Computed values

PBEsol predicts that Ga5 N2 P3 in Imm2 has a transverse speed of sound in a polycrystal of 3.634 km/s and an elastic Debye temperature of 475.0 K.

PET-MAD-S 1.6 (machine-learned potential) predicts that Ag1 Cs1 F6 Fr1 Ga1 in F$\bar{4}$3m has a transverse speed of sound in a polycrystal of 1.655 km/s and an elastic Debye temperature of 213.0 K.

PET-OMat-S (machine-learned potential) predicts that Al5 Ge1 Ru4 in Cmmm has a transverse speed of sound in a polycrystal of 3.431 km/s and an elastic Debye temperature of 474.4 K.

PET-MAD-S 1.6 (machine-learned potential) predicts that ordered Ta$_{2.5}$Nb$_{0.5}$S$_4$ in Pm has a transverse speed of sound in a polycrystal of 2.834 km/s and an elastic Debye temperature of 349.2 K.

MACE-MPA-0 (machine-learned potential) predicts that In2 Lu3 N10 Sc4 Y1 in C2 has a transverse speed of sound in a polycrystal of 4.164 km/s and an elastic Debye temperature of 588.9 K.

PBEsol predicts that Ag1 Al1 Y1 in P$\bar{6}$m2 has a transverse speed of sound in a polycrystal of 2.735 km/s and an elastic Debye temperature of 328.9 K.

MACE-MPA-0 (machine-learned potential) predicts that La6 S2 Sb3 Se1 in C2/m has a transverse speed of sound in a polycrystal of 2.397 km/s and an elastic Debye temperature of 252.6 K.

PBEsol predicts that Na2LiZr3Rh3Sn3 in Imm2 has a transverse speed of sound in a polycrystal of 2.835 km/s and an elastic Debye temperature of 363.9 K.

PET-MAD-S 1.6 (machine-learned potential) gives Hf1 In2 N4 Zr1 in Imma a transverse speed of sound in a polycrystal of 3.633 km/s and an elastic Debye temperature of 518.9 K.

r2SCAN gives Co4 Fe3 Ge2 in P$\bar{3}$m1 a transverse speed of sound in a polycrystal of 3.308 km/s and an elastic Debye temperature of 485.2 K.

PET-OMat-S (machine-learned potential) gives Li1 Te2 Yb1 in Imma a transverse speed of sound in a polycrystal of 1.927 km/s and an elastic Debye temperature of 210.0 K.

PBEsol gives VCrN in P31m (1 + 1 superlattice) a transverse speed of sound in a polycrystal of 4.765 km/s and an elastic Debye temperature of 740.4 K.

PET-OMat-S (machine-learned potential) predicts that Al1 Co1 Ga1 Hf1 Ir2 Ti2 in I2$_1$2$_1$2$_1$ (remark: doubtful: it relaxed to a cell whose proportions differ from the given one's by over 8%) has a transverse speed of sound in a polycrystal of 1.955 km/s and an elastic Debye temperature of 265.1 K.

PET-OMat-S (machine-learned potential) gives Fe2 Ru1 V5 in Cmmm a transverse speed of sound in a polycrystal of 3.458 km/s and an elastic Debye temperature of 493.9 K.

MACE-MPA-0 (machine-learned potential) predicts that Mn3Co4Ga in I4/mmm has a transverse speed of sound in a polycrystal of 3.516 km/s and an elastic Debye temperature of 509.0 K.

PBEsol predicts that Bi1 La1 Rb2 S3 Te1 in Pm has a transverse speed of sound in a polycrystal of 1.979 km/s and an elastic Debye temperature of 207.7 K.